First-principles data

Crystal & Symmetry & Method & Remark & Result \\
\hline
TaAu & Pm-3m & DFT (PBEsol) & - & unit cell volume 34.80 Å³; number of atoms in the cell 2; volume per atom 17.40 Å³ \\
K2ZnS2 & Ibam, #72 & r2SCAN meta-GGA & - & unit cell volume (20 atoms) 523.6 Å³; volume per atom 26.18 Å³ \\
CaPbF4 & P4/nmm & r2SCAN+D3(BJ) & - & unit cell volume 181.3 Å³; number of formula units Z 2; volume per atom 15.11 Å³ \\
CdSb2 & P21/c & r2SCAN+rVV10 & - & unit cell volume (24 atoms) 846.7 Å³ \\
Li2Al2SSe3 & C2, #5 & rSCAN & - & unit cell volume 357.1 Å³; number of formula units Z 2 \\
Hg2Zn3S3Se2 & R3m, #160 & DFT-LDA & - & unit cell volume (hexagonal axes) 663.9 Å³; number of atoms in the cell 30; volume per atom 22.13 Å³ \\
Mg2Ga2S5 & P-3m1, #164 & sX-LDA & - & unit cell volume 173.9 Å³; number of atoms in the cell 9; volume per atom 19.33 Å³ \\
Na4MnN2S & P4/mmm, #123 & SevenNet-l3i5 (machine-learned potential) & - & unit cell volume 123.3 Å³; number of atoms in the cell 8 \\
AuSn & P6/mmm, #191 & r2SCAN meta-GGA & - & unit cell volume 145.8 Å³; number of formula units Z 3 \\
MnCoNi2 & P4/mmm, #123 & SCAN+rVV10 & doubtful: it relaxed to a cell whose proportions differ from the given one's by over 8% & unit cell volume 44.85 Å³; number of atoms in the cell 4 \\
molybdenum dinitride & P6_3/mmc, #194 & DFT (PBEsol) & - & unit cell volume (6 atoms) 55.87 Å³; volume per atom 9.312 Å³ \\
AgAuAl & Fmm2, #42 & GAM & doubtful: it relaxed to a cell whose proportions differ from the given one's by over 8% & unit cell volume (Z = 4) 205.9 Å³ \\
ilmenite-type zinc metagermanate & - & optB86b-vdW & - & unit cell volume (hexagonal axes) 301.8 Å³; number of atoms in the cell 30 \\
Cd2Sn3S8 & R-3m, #166 & HSE06+D3 & - & unit cell volume (hexagonal axes, 39 atoms) 870.1 Å³ \\
CoNi3GeSi3 & Pm, #6 & PET-OMat-S (machine-learned potential) & - & unit cell volume (8 atoms) 99.15 Å³ \\
tetragonal zircon bismuth orthovanadate & I4_1/amd, #141 & r2SCAN meta-GGA & - & unit cell volume 344.8 Å³; number of atoms in the cell 24 \\